Compound, Symmetry, Theory, Phonon energy below which half of the resistivity at 77 K lies [meV]
B19 MoPt, -, PBEsol + SOC, 18
Ni5Al3, No. 65, r2SCAN, 19
SrRh2P2, No. 139, r2SCAN, 9.8
Nd5Ir2, No. 15, r2SCAN, 6.8